First-principles data

Within vdW-DF3-opt2, Th2CSb (#166) is found to have a volume of the conventional unit cell (hexagonal axes) of 296.0 Å³ and a number of atoms in the cell of 12.